Calculations on hexagonal AgZn$_{3}$Al$_{3}$ in P6$_{3}$/m, No. 176 with r2SCAN yield a unscreened plasma energy of free electrons of 7.43 eV, a least unscreened plasma energy over polarisations of 6.82 eV, a lowest plasmon of 13.04 eV, a plasmonic quality −ε1/ε2 at 633 nm of 1.9, a sunlight absorbed by an opaque piece of 12 % and a daylight through a 10 nm film of 11 %.

Calculations on monoclinic Y$_{3}$In$_{2}$Al$_{4}$ in C2/m, No. 12 with r2SCAN yield a unscreened plasma energy of free electrons of 3.78 eV, a least unscreened plasma energy over polarisations of 3.47 eV, a lowest plasmon of 13.83 eV, a sunlight absorbed by an opaque piece of 44 %, a daylight through a 10 nm film of 20 % and a width of hyperbolic range of 0.00 eV.

With r2SCAN, we obtain for hexagonal ScRhAl in P-62m, No. 189 a unscreened plasma energy of free electrons of 3.57 eV, a least unscreened plasma energy over polarisations of 2.85 eV, a lowest plasmon of 15.04 eV, a plasmonic quality −ε1/ε2 at 633 nm of 0.11, a sunlight absorbed by an opaque piece of 39 % and a daylight through a 10 nm film of 27 %.

Calculations on Pa7Tl in Fm-3m with r2SCAN yield a unscreened plasma energy of free electrons of 4.33 eV, a lowest plasmon of 13.03 eV, a plasmonic quality −ε1/ε2 at 633 nm of 0.45, a sunlight absorbed by an opaque piece of 26 %, a daylight through a 10 nm film of 11 % and a mean interband ε2 from 800 to 2500 nm of 70.

With r2SCAN, we obtain for tetragonal Ti$_{4}$RhPd$_{3}$ in P4/mmm, No. 123 a unscreened plasma energy of free electrons of 4.19 eV, a least unscreened plasma energy over polarisations of 3.38 eV, a lowest plasmon of 11.11 eV, a plasmonic quality −ε1/ε2 at 633 nm of 0.28, a sunlight absorbed by an opaque piece of 38 % and a daylight through a 10 nm film of 29 %.

With r2SCAN, we obtain for CuAgZn2 in I-4m2 a unscreened plasma energy of free electrons of 8.74 eV, a least unscreened plasma energy over polarisations of 7.20 eV, a lowest plasmon of 10.06 eV, a plasmonic quality −ε1/ε2 at 633 nm of 1.2, a sunlight absorbed by an opaque piece of 20 % and a daylight through a 10 nm film of 29 %.

With r2SCAN, we obtain for cubic K$_{3}$Cd$_{4}$F$_{12}$ in Im-3, No. 204 a unscreened plasma energy of free electrons of 1.78 eV, a lowest plasmon of 1.22 eV, a width of clear window above plasmon of 5.88 eV, a sunlight absorbed by an opaque piece of 80 %, a daylight through a 10 nm film of 99 % and a mean interband ε2 from 800 to 2500 nm of 0.27.

With r2SCAN, we obtain for tetragonal La$_{2}$Ni$_{4}$PtGe$_{3}$ in P-4m2, No. 115 a unscreened plasma energy of free electrons of 4.06 eV, a least unscreened plasma energy over polarisations of 2.22 eV, a lowest plasmon of 14.42 eV, a plasmonic quality −ε1/ε2 at 633 nm of 0.30, a sunlight absorbed by an opaque piece of 42 % and a daylight through a 10 nm film of 32 %.

Calculations on cubic ScZrFeCu in F-43m, No. 216 with r2SCAN yield a unscreened plasma energy of free electrons of 4.83 eV, a lowest plasmon of 13.92 eV, a plasmonic quality −ε1/ε2 at 633 nm of 0.29, a sunlight absorbed by an opaque piece of 42 %, a daylight through a 10 nm film of 35 % and a mean interband ε2 from 800 to 2500 nm of 30.

With r2SCAN, we obtain for tetragonal ScRh$_{2}$B$_{2}$ in I4/mmm, No. 139 a unscreened plasma energy of free electrons of 5.46 eV, a least unscreened plasma energy over polarisations of 4.76 eV, a lowest plasmon of 8.90 eV, a sunlight absorbed by an opaque piece of 41 %, a daylight through a 10 nm film of 22 % and a width of hyperbolic range of 0.00 eV.

With r2SCAN, we obtain for tetragonal Ca$_{2}$Ga$_{7}$Ge in P-4m2, No. 115 a unscreened plasma energy of free electrons of 5.59 eV, a least unscreened plasma energy over polarisations of 2.13 eV, a lowest plasmon of 13.50 eV, a sunlight absorbed by an opaque piece of 36 %, a daylight through a 10 nm film of 15 % and a width of hyperbolic range of 0.10 eV.

Calculations on tetragonal Ag$_{2}$MgInS$_{4}$ in I-4, No. 82 with r2SCAN yield a unscreened plasma energy of free electrons of 1.87 eV, a lowest plasmon of 14.55 eV, a sunlight absorbed by an opaque piece of 80 %, a daylight through a 10 nm film of 89 %, a width of hyperbolic range of 0.00 eV and a mean interband ε2 from 800 to 2500 nm of 3.9.

With r2SCAN+rVV10, we obtain for CaBi3 in Cmcm a unscreened plasma energy of free electrons of 5.62 eV, a least unscreened plasma energy over polarisations of 4.53 eV, a lowest plasmon of 13.51 eV, a plasmonic quality −ε1/ε2 at 633 nm of 0.99, a sunlight absorbed by an opaque piece of 24 % and a daylight through a 10 nm film of 27 %.

Calculations on tetragonal Zr$_{5}$Nb$_{2}$ in I4/mmm, No. 139 with r2SCAN yield a unscreened plasma energy of free electrons of 5.19 eV, a least unscreened plasma energy over polarisations of 3.63 eV, a lowest plasmon of 17.79 eV, a plasmonic quality −ε1/ε2 at 633 nm of 0.38, a sunlight absorbed by an opaque piece of 34 % and a daylight through a 10 nm film of 27 %.

With r2SCAN+rVV10, we obtain for Ba5ScS6 in C2/m a unscreened plasma energy of free electrons of 2.17 eV, a least unscreened plasma energy over polarisations of 1.87 eV, a lowest plasmon of 1.11 eV, a width of clear window above plasmon of 1.93 eV, a sunlight absorbed by an opaque piece of 79 % and a daylight through a 10 nm film of 95 %.

Calculations on Hf2Rh3Ir3 in Pmmm with r2SCAN yield a unscreened plasma energy of free electrons of 5.81 eV, a least unscreened plasma energy over polarisations of 5.64 eV, a plasmonic quality −ε1/ε2 at 633 nm of 0.16, a sunlight absorbed by an opaque piece of 38 %, a daylight through a 10 nm film of 26 % and a width of hyperbolic range of 0.00 eV.

With r2SCAN, we obtain for hexagonal MgCuBi in P6$_{3}$mc, No. 186 a unscreened plasma energy of free electrons of 2.98 eV, a least unscreened plasma energy over polarisations of 2.90 eV, a lowest plasmon of 13.55 eV, a sunlight absorbed by an opaque piece of 46 %, a daylight through a 10 nm film of 10 % and a width of hyperbolic range of 0.00 eV.

Calculations on WPdPt in Imm2 with r2SCAN yield a unscreened plasma energy of free electrons of 5.57 eV, a least unscreened plasma energy over polarisations of 3.54 eV, a sunlight absorbed by an opaque piece of 39 %, a daylight through a 10 nm film of 15 %, a width of hyperbolic range of 0.10 eV and a mean interband ε2 from 800 to 2500 nm of 31.

With r2SCAN, we obtain for SrCaCu2Ge2 in P-3m1 a unscreened plasma energy of free electrons of 4.66 eV, a least unscreened plasma energy over polarisations of 1.62 eV, a lowest plasmon of 3.23 eV, a width of clear window above plasmon of 0.00 eV, a plasmonic quality −ε1/ε2 at 633 nm of 0.28 and a sunlight absorbed by an opaque piece of 42 %.

Calculations on monoclinic Sc$_{3}$ZrO$_{6}$ in P2$_{1}$/m, No. 11 with r2SCAN yield a unscreened plasma energy of free electrons of 1.95 eV, a least unscreened plasma energy over polarisations of 0.53 eV, a lowest plasmon of 12.96 eV, an interband onset of 0.75 eV, a sunlight absorbed by an opaque piece of 76 % and a daylight through a 10 nm film of 74 %.

Calculations on orthorhombic V$_{4}$WRu$_{3}$ in Pmmm, No. 47 with r2SCAN yield a unscreened plasma energy of free electrons of 4.69 eV, a least unscreened plasma energy over polarisations of 4.07 eV, a lowest plasmon of 11.46 eV, a sunlight absorbed by an opaque piece of 36 %, a daylight through a 10 nm film of 11 % and a width of hyperbolic range of 0.00 eV.

With r2SCAN, we obtain for rhombohedral Sc$_{3}$Rh$_{4}$Sn in R-3m, No. 166 a unscreened plasma energy of free electrons of 3.59 eV, a lowest plasmon of 12.68 eV, a sunlight absorbed by an opaque piece of 48 %, a daylight through a 10 nm film of 37 %, a width of hyperbolic range of 0.00 eV and a mean interband ε2 from 800 to 2500 nm of 34.

Calculations on rhombohedral Na$_{2}$Ag$_{3}$Zn in R-3m, No. 166 with r2SCAN yield a unscreened plasma energy of free electrons of 4.74 eV, a least unscreened plasma energy over polarisations of 4.55 eV, a lowest plasmon of 8.00 eV, a plasmonic quality −ε1/ε2 at 633 nm of 2.3, a sunlight absorbed by an opaque piece of 18 % and a daylight through a 10 nm film of 40 %.

With r2SCAN, we obtain for tetragonal VFe$_{6}$Rh in P4/mmm, No. 123 a unscreened plasma energy of free electrons of 4.79 eV, a least unscreened plasma energy over polarisations of 4.42 eV, a lowest plasmon of 9.04 eV, a sunlight absorbed by an opaque piece of 39 %, a daylight through a 10 nm film of 17 % and a width of hyperbolic range of 0.00 eV.